## Hf₅Zr₂Co₂Pd [P4/mbm]
DFT (r2SCAN) results
E_above_hull: 38 meV/atom
E_coh: 5.96 eV atom⁻¹
density of states at the Fermi level: 0.97 per eV per atom
bare Sommerfeld coefficient: 23.0 mJ/(mol K²)
calculated density: 11.22 g/cm3
formation energy E_f calculated with spin–orbit coupling (SOC): -0.298 eV atom⁻¹